DFT results

With r²SCAN+rVV10, we obtain for Pm-3m LuPd(100) on I41/a ZrGeO4(001) a shortest distance across the interface of 2.15 Å and an interfacial dipole of 0.00 eV. Calculations on Pt3Si(110) deposited on La2SiO5(010) with r²SCAN+rVV10 yield a shortest distance across the interface of 1.68 Å and an interfacial dipole of 1.66 eV. With r²SCAN+rVV10, we obtain for Li(100) deposited on TaAs(001), fit 2 a shortest distance across the interface of 2.50 Å. With r²SCAN+rVV10, we obtain for Ti2GaN(0001) deposited on Ag2SO4(001) a shortest distance across the interface of 2.21 Å and an interfacial dipole of 0.841 eV.